{"compound": "Mg2GeO4", "space_group": "Imma, orthorhombic", "method": "HSE06", "longest Mg–neighbour distance in the first coordination sphere [Å]": 2.124}